Simulation summary

Crystal, Symmetry, Method, Remark, Heat of formation [eV per atom]
tetragonal Sc2Nb3V2Mn8, I-4, r2SCAN, -, -0.04
Ti3Fe, Pm-3n, r2SCAN-L, doubtful: it includes the strain energy of another functional's geometry, 0.03
monoclinic HoPtF7, P21/c, r2SCAN, -, -2.87
monoclinic Sr2FePtO6, P21/c, r2SCAN, -, -1.97
orthorhombic Zr12Al3N4, Pmm2, r2SCAN, -, -1.01
6H-Ba3ZnSb2O9, -, BLYP, -, -2.05
PbAu2F8, I422, r2SCAN, -, -1.62
orthorhombic Y2NCl3, Pbcn, r2SCAN, -, -2.46